Sc3Rh (Immm) was studied in DFT (r2SCAN), where its Rh-site Vzz equals -13.2 ×10²¹ V/m² and its Rh quadrupolar asymmetry parameter ηQ equals 0.30.